Calculations on Cr1 Ni1 Pt1 Rh1 (No. 47) with r2SCAN+SOC yield a Cr orbital moment for magnetization along the b axis of 0.039 μ_B, a Pt orbital moment for magnetization along the b axis of 0.087 μ_B and a Cr orbital moment for magnetization along the c axis of 0.024 μ_B.